Calculated properties

formula & space group & case & method & remark & result & measured \\
\hline
tetragonal LiAlTe$_{2}$ & I$\bar{4}$2d & - & r²SCAN & - & shear modulus 15 GPa; Young's modulus 38 GPa & - \\
trigonal GaBP$_{2}$ & P3m1 & - & optB88-vdW & - & volume 16.1 Å³ per atom & - \\
CdRh2Al & Fm-3m & - & HSE & - & formation energy -0.73 eV per atom & - \\
TiN (100) on an AgAlTe$_{2}$ (110) substrate & - & - & r2SCAN+rVV10 & - & shortest distance across 1.92 Å; interface dipole -1.82 eV & - \\
TiTa5Al2C4 & P-3m1 & - & N12 & - & formation energy -0.70 eV per atom & - \\
L10 CoFe & P4/mmm & - & r²SCAN & - & density 8.532 g/cm³; mean distance to the nearest neighbour 2.489 Å; lattice constant a 2.489 Å; lattice constant c 3.607 Å; mean distance from the Fe site to its 12 nearest neighbours 2.509 Å & CoFe (wairauite, Pm-3m): density 8.2 g/cm³ \\
tetragonal GaRuSbO$_{6}$ & P4$_{2}$nm & - & r2SCAN and HSE06 & - & static dielectric constant 14.6 & - \\
Ca$_{5}$Si$_{3}$/Si (111) contact, with P segregation & - & - & r2SCAN with HSE06 band edges & this method failed its lab check & electron barrier 0.61 eV; hole barrier 0.51 eV & - \\
tetragonal Ba$_{2}$TeSe$_{2}$ & I4/mmm & O at the Se position, under the most favorable growth conditions for the defect & r2SCAN+rVV10 with HSE06 band edges & further charges may be stable & formation energy with Fermi level in mid gap 1.25 eV & - \\
C7H10O5 & P1 & - & HSE & - & calculated least direct gap 6.63 eV; calculated band gap with spin-orbit coupling 6.63 eV & - \\
monoclinic K$_{2}$Rh$_{3}$Te$_{6}$ & C2/m & - & r2SCAN+rVV10 & - & density 5.86 g/cm³; energy above competing phases 53 meV/atom; cohesive energy 3.75 eV/atom; states at Fermi level 0.32 per eV per atom & - \\
BaU2Te5 & I4/mcm & - & r2SCAN+rVV10 & - & energy above hull 19 meV/atom; cohesive energy 4.63 eV/atom; density 7.97 g/cm³; formation energy with spin-orbit coupling -1.290 eV/atom & - \\
Cu$_{2}$HgGeS$_{4}$ (110) on a GeSb$_{2}$Te$_{4}$ (0001) substrate & - & - & r2SCAN+rVV10 & - & work of separation 0.34 J/m²; shortest distance across 2.52 Å; interface dipole 0.76 eV & - \\
orthorhombic Ba$_{2}$Ag$_{3}$Zn$_{2}$ & Cmcm & - & r²SCAN & - & volume 26.6 Å³ per atom & - \\
rhombohedral Ba$_{3}$CeInS$_{6}$ & R$\bar{3}$c & - & r2SCAN+rVV10 & - & formation energy -2.13 eV per atom & - \\
tetragonal Fe$_{5}$B$_{3}$ & I4/mcm & - & r²SCAN & metallic, and in good metals electrons carry most of the heat & electronic thermal conductivity by Wiedemann Franz at 300 K (PBEsol) 16 W/(m K); bulk over shear modulus 1.52; longitudinal sound speed 7.68 km/s; transverse sound speed 4.54 km/s; mean sound speed 5.03 km/s; Debye temperature 722 K; minimum lattice thermal conductivity 2.2 W/(m K) & - \\